Calculated properties

r²SCAN run on CaRh6As4 in P-6m2 finished: mean Bader charge on calcium atoms = 1.41 e, mean Bader charge on rhodium atoms = -0.19 e, mean Bader charge on arsenic atoms = -0.06 e
r2SCAN+rVV10 with HSE06 band edges run on Cd4TeSeS2 in I-42m, F on S's site (remark: further charges may be stable) finished: ε(+1/−1) − Ev = 1.49 eV, Ec − ε(+1/−1) = 0.10 eV
r²SCAN run on Hf2V3Mo in R-3m finished: formation enthalpy = -0.1 eV/atom
HSE06 run on chalcopyrite cadmium germanium arsenide, Ge on the Cd site finished: ε(+2/+1) − Ev = 0.51 eV, Ec − ε(+2/+1) = 0.01 eV, ε(+1/0) − Ev = 0.52 eV, donor ionization energy (+1/0) = 0.00 eV
r²SCAN run on Zr2SnN in P63/mmc finished: free-carrier plasma frequency = 5.33 eV, root-mean-square Fermi velocity = 6.63 ×10⁵ m/s, ρλ = 12.4 ×10⁻¹⁶ Ω m², ωp,min = 3.14 eV, largest principal value of ωp = 6.14 eV, product of resistivity and electron mean free path along the most favourable axis = 9.44 ×10⁻¹⁶ Ω m²
r²SCAN run on YAgZn4 in P6/mmm finished: Y-site Vzz = -2.91 ×10²¹ V/m², asymmetry parameter η of the Y EFG tensor = 0.00, Ag-site Vzz = -2.52 ×10²¹ V/m², asymmetry parameter η of the Ag EFG tensor = 0.00, Zn-site Vzz = 3.98 ×10²¹ V/m², asymmetry parameter η of the Zn EFG tensor = 0.00
r2SCAN+rVV10 run on (N2H6)Cl2 in Pa-3 finished: minimum nitrogen–hydrogen bond distance d_min = 1.05 angstrom, minimum hydrogen–chlorine bond distance d_min = 2.04 angstrom
PBEsol run on B19 WIr, +1.5% biaxial strain in the (100) plane finished: density of states within about 0.2 eV of the Fermi energy = 0.642 states/eV per atom, avg. Fermi velocity vF = 5.534 10⁵ m/s, elastic strain energy = 14.01 meV atom⁻¹, average in-plane stress (tensile positive) = 9.830 GPa
r2SCAN+rVV10 run on ScMn3P3 in P21/m finished: crystallographic density Dx = 4.49 g/cm³, energy above the convex hull of competing phases = 111 meV atom⁻¹, cohesive energy = 4.40 eV/atom, DOS(EF) = 0.18 per eV per atom
r²SCAN run on Ni3Al7 in Im-3m, (110) slab, outermost layer a half layer of Al, subsurface Ni finished: direction-averaged surface stress (tensile positive) = -0.1 N/m
r²SCAN run on Bi3Ta12MoO36 in P1 finished: crystallographic density Dx = 8.62 g/cm³, energy above the convex hull of competing phases = 48 meV atom⁻¹, cohesive energy = 6.81 eV/atom
the study of a defect in HSE06 (with r2SCAN's lattice and size correction) run on LiMgCd3InO6 in C2, O vacancy finished: HSE06 donor ionization energy = 0.23 eV, ΔE between deepest V_anion level and nearest band edge (HSE06) = 0.33 eV